* NiSiSe₃ (No. 12): r2SCAN+rVV10 shifted to the HSE06 gap refractive index at 589 nm (at 10° from a) 2.65, refractive index at 589 nm (nearly perpendicular to the ab plane) 2.95, refractive index at 589 nm (along b) 3.14
* Ca₃Pd₆Bi₅ (No. 71): DFT (r2SCAN) volume 22.8 Å³ per atom
* Cu₄Zn₂Ga₃ (No. 12): DFT (r2SCAN) colour CIELAB (L*) 85, colour CIELAB (a*) 0.00, colour CIELAB (b*) 3, colour CIELAB (C*) 3
* NbCr2P (Cmcm): DFT (r2SCAN) quadrupole coupling size (Cr) 4.49 MHz, highest NQR line (Cr) 2.34 MHz, field gradient Vzz (P) 0.72 ×10²¹ V/m², field gradient's asymmetry (P) 0.99
* Ra₃SrTe₄ (No. 65): DFT (r2SCAN) lowest optical phonon at the zone centre (negative if imaginary) 36.75 cm⁻¹, mean electronic relative permittivity 5.158, long-wavelength refractive index (mean over directions) 2.271
* LaPd₄Au (No. 216): DFT (r2SCAN) electrons per atom (filled shells, Au 5d) 9.7, band centre from the Fermi level (filled shells, Au 5d) -3.58 eV
* NaLaSe₂ (No. 166): WC theoretical smallest direct gap 2.604 eV
* YRhSn₂ (No. 63): DFT (r2SCAN) permittivity at 633 nm (ε1) 1.7, permittivity at 633 nm (ε2) 19
* LiIr₂Sn₂ (No. 59): MACE-MPA-0 (machine-learned potential) bulk modulus 110 GPa
* YIrPO (No. 129): DFT (r2SCAN) formation energy -2.16 eV per atom
* Mn₅V₄O₁₂ (No. 15): r2SCAN+U bulk modulus 168 GPa
* Ca6Zn2N (Fm-3m): DFT (r2SCAN) elastic constant (C11) 43.3 GPa, elastic constant (C12) 26.5 GPa, elastic constant (C44) 27.4 GPa
* Sn₂NiF₆ (No. 147), 2D sheet, thickness of 2 layers: hybrid DFT (HSE06) electron effective mass 1.29 electron masses
* Cr6GaAl (Pm-3): DFT (r2SCAN) magnetic moment 0.00 μB per atom
* AlReO₄ (No. 13): DFT (r2SCAN) elongation of the equilibrium shape 1.1, flatness of the equilibrium shape 1.29, share of the equilibrium shape on its main form of face 21 %, mean surface energy of the equilibrium shape 1.32 J/m², formation energy of a 5 nm particle -2.202 eV per atom, sphericity of the equilibrium shape 0.93
* Heusler Ir₂MnAl: DFT (r2SCAN) states at the Fermi level 0.44 per eV per atom
* NaLa₂RbTe₄ (No. 10): GW (G0W0@PBE) theoretical smallest direct gap 2.306 eV
* Mn₃O₅(OH) (No. 8): r2SCAN+U volume 9.3 Å³ per atom
* La2Mg4RhIr (Amm2): DFT (r2SCAN) mean Bader basin volume (La) 25.8 Å³, mean Bader basin volume (Mg) 11.7 Å³, mean Bader basin volume (Rh) 41.3 Å³, mean Bader basin volume (Ir) 43.9 Å³
* GaP(100)/TmOI(001) interface: r2SCAN+rVV10 work of separation 0.333 J/m², shortest distance across 3.50 Å, interface dipole 0.613 eV
* GaAl(BO₃)₂ (No. 148): r2SCAN + SOC valence spin splitting 0.00 meV, valence spin splitting coefficient α 0.00 eV Å, conduction spin splitting 0.00 meV, conduction spin splitting coefficient α 0.00 eV Å
* ZrTiNb₄ (No. 10): DFT (r2SCAN) bulk modulus 137 GPa
* TlPbSbBr6 (P-31c): r2SCAN+rVV10 quadrupole coupling size (Sb) 2.85 MHz, highest NQR line (Sb) 0.855 MHz, field gradient Vzz (Br) 19.8 ×10²¹ V/m², field gradient's asymmetry (Br) 0.97, quadrupole coupling size (Br) 148 MHz, highest NQR line (Br) 84.9 MHz
* Co₂AlO₄ (No. 74): hybrid DFT (HSE06) sizes of the largest moments within atomic spheres (Co) 2.49 μB
* Sc₂IrAgC (No. 123): DFT (r2SCAN) (remark: metallic, and in good metals electrons carry most of the heat) bulk over shear modulus 1.85, longitudinal sound speed 5.50 km/s, transverse sound speed 3.08 km/s, mean sound speed 3.43 km/s, Debye temperature 402 K, minimum lattice thermal conductivity 1.0 W/(m K)
* V₂AlN (No. 166), neutral Va_Al center, relative to the pure elements, supercell of 28 atoms: DFT (r2SCAN) formation energy 2.42 eV
* amorphous Sn51Zn18In17Ga14 oxide: r2SCAN+rVV10 (remark: a learned potential made the glass; this method failed its lab check; its conductivities tend to be low) Allen-Feldman thermal conductivity at 300 K 0.813 W/(m K), thermal diffusivity at 300 K 0.322 mm²/s
* ScRh₃B₂ (No. 191): DFT (r2SCAN) interband ε2 (0.5 eV) 36, interband ε2 (0.75 eV) 37, interband ε2 (1 eV) 23, interband ε2 (1.25 eV) 21, interband ε2 (1.5 eV) 16, interband ε2 (2 eV) 16
* YNb₃Al₈ (No. 160): MACE-MPA-0 (machine-learned potential) lowest optical phonon at the zone centre (negative if imaginary) 79.96 cm⁻¹
* TiIr₂Al (No. 225): DFT (PBEsol) density of states within about 0.2 eV of the Fermi level 1.217 states/eV per atom, mean Fermi velocity 2.114 10⁵ m/s
* W3Ta (Ama2): EAM (force field) lowest optical phonon at the zone centre (negative if imaginary) 89.49 cm⁻¹
* GaAl₂PSb₂ (No. 156), (0001) plane strained biaxially by +2.4%: DFT (PBEsol) lowest optical phonon at the zone centre (negative if imaginary) 44.83 cm⁻¹, mean lattice thermal conductivity at 300 K 13.12 W/(m K), lattice thermal conductivity across the c axis at 300 K 13.15 W/(m K), lattice thermal conductivity along the c axis at 300 K 13.05 W/(m K), mean lattice thermal conductivity at 300 K with a single isotope of each element 13.32 W/(m K)